TaSe₂, ultrathin sheet by DFT (r2SCAN) => DOS near E_F (about ±0.2 eV) 0.558 states/eV per atom
Cr₃TiO₆ (P1) by r2SCAN+U => average volume per atom 10.0 Å³/atom
Pt2Si (I4/mmm), at 1.5 GPa by RPBE => DOS near E_F (about ±0.2 eV) 0.255 states/eV per atom, Fermi velocity averaged over the Fermi surface 10.41 10⁵ m/s
InSbSeTe₂ (R3m), ultrathin sheet, 2 monolayers by DFT (LDA) => cleaving energy 0.29 J/m2